Simulation summary

crystal  space group  theory  result
Ge2TcO6  P2_1/c, monoclinic  r2SCAN  cell volume V 355.3 Å³; number of atoms in the cell 36; volume per atom 9.870 Å³
Pd2ZrIn  Fm-3m  r2SCAN  cell volume V 285.3 Å³; number of atoms in the cell 16
silver palladium selenide (Ag2PdSe2)  Immm, orthorhombic  PET-OMAD-S (machine-learned potential)  cell volume V 187.2 Å³; number of atoms in the cell 10
PdPtCu4Zn6  I4/mmm  PBEsol  cell volume V (24 atoms) 307.9 Å³
vanadium ruthenium germanide (V2Ru3Ge2)  R3m, rhombohedral  PBE  cell volume V (hexagonal axes, Z = 3) 309.8 Å³
Mn2Pd3Au6  C2/m  PBEsol  cell volume V 346.0 Å³; number of atoms in the cell 22
nickel manganese oxide (NiMn3O8)  R-3m, rhombohedral  r²SCAN+U+rVV10  cell volume V (hexagonal axes, Z = 3) 370.1 Å³
bismuth palladium hafnium selenide (Bi2PdHfSe6)  P1, triclinic  r²SCAN+rVV10  cell volume V (10 atoms) 267.4 Å³
cadmium thioaluminate  Pc, monoclinic  r2SCAN  cell volume V (14 atoms) 318.9 Å³
cubic strontium germanate  -  r²SCAN+rVV10  cell volume V 54.55 Å³; number of atoms in the cell 5
C8H14O2N2  P-1, triclinic  r²SCAN+rVV10  cell volume V (26 atoms) 206.2 Å³; volume per atom 7.930 Å³
ZrSeTe  P63mc  rev-vdW-DF2  cell volume V (Z = 2) 170.0 Å³; volume per atom 28.34 Å³